Cr2Al (I4/mmm) by r²SCAN -> Cr-site Vzz -0.72 ×10²¹ V/m², EFG asymmetry parameter η at the Cr site 0.00, magnitude of the Cr quadrupole coupling constant 2.63 MHz, highest zero-field quadrupole resonance frequency of the Cr nuclei 1.31 MHz, Al-site Vzz -0.44 ×10²¹ V/m², EFG asymmetry parameter η at the Al site 0.00
In2H2IBr3 (P3m1), on the lattice of Sc2H2IBr3 by rVV10 -> min. optical phonon freq. at Γ (imag. as negative) 25.67 cm-1